First-principles data

* Ba2MgZn (P4/mmm): r2SCAN formation energy relative to the convex hull 66 meV/atom, cohesive energy 1.89 eV per atom, N(E_F) 0.74 per eV per atom, band-structure Sommerfeld coefficient γ_band 7.00 mJ/(mol K²), calculated density 3.99 g/cc
* Al2Ba3S6 (C2/c, #15): r2SCAN+rVV10 C_V at 50 K 81 J/(mol K), C_V at 100 K 156 J/(mol K), C_V at 200 K 222 J/(mol K), C_V at 298 K 246 J/(mol K), C_V at 600 K 267 J/(mol K), C_V at 1000 K 272 J/(mol K)
* ZrPdTe3 (P2_1/m, #11): r2SCAN+rVV10 formation energy relative to the convex hull 87 meV/atom, cohesive energy 4.28 eV per atom, N(E_F) 0.62 per eV per atom, band-structure Sommerfeld coefficient γ_band 7.25 mJ/(mol K²), calculated density 7.03 g/cc, SOC-corrected formation energy -0.695 eV per atom
* amorphous Si49C23N19H9 at 2.643 g/cm³: r2SCAN+rVV10 (remark: a learned potential made the glass) phonon contribution to the entropy at room temperature 1.31 k_B per atom, zero-point energy per atom 109 meV/atom
* Sn2Rh4Sc (R-3m, #166): r2SCAN formation energy relative to the convex hull 61 meV/atom, cohesive energy 5.25 eV per atom, N(E_F) 0.27 per eV per atom, band-structure Sommerfeld coefficient γ_band 4.41 mJ/(mol K²), calculated density 9.53 g/cc, SOC-corrected formation energy -0.632 eV per atom
* Ga2AgSrSi (Imm2, #44): r2SCAN formation energy relative to the convex hull 22 meV/atom, cohesive energy 3.38 eV per atom, N(E_F) 0.22 per eV per atom, band-structure Sommerfeld coefficient γ_band 2.60 mJ/(mol K²), calculated density 5.88 g/cc
* MnTi (P4/nmm, #129): PBEsol+DMFT Sommerfeld coefficient 7.948 mJ/(mol K²)
* PdCa2H6 (I4/mmm, #139): r2SCAN formation energy relative to the convex hull 0.0 meV/atom, cohesive energy 3.05 eV per atom, N(E_F) 0.07 per eV per atom, band-structure Sommerfeld coefficient γ_band 1.44 mJ/(mol K²), calculated density 3.57 g/cc